Computed values

r²SCAN+rVV10 run on ZnScInSe4 in C2/c finished: cell volume V = 1411 Å³, number of formula units Z = 8
DFT (r2SCAN) run on Y4GaN5 in Pmn21 finished: cell volume V = 274.4 Å³, number of atoms in the cell = 20
DFT (LDA) run on 1T-niobium disulphide finished: cell volume V (3 atoms) = 53.28 Å³
DFT-PBEsol run on MgScRhPt in P42/mmc finished: cell volume V = 125.9 Å³, number of atoms in the cell = 8, volume per atom = 15.73 Å³
DFT (r2SCAN) run on silicon dioxide in P2/c finished: cell volume V (Z = 18) = 1023 Å³, volume per atom = 18.95 Å³
DFT-PBE run on In3Ga in Cmmm finished: cell volume V = 203.2 Å³, number of formula units Z = 2
AM05 run on YScAsTe in R3m finished: cell volume V (hexagonal axes, Z = 3) = 288.7 Å³
DFT (r2SCAN) run on Bi2MgO4 in C2/m finished: cell volume V (14 atoms) = 210.3 Å³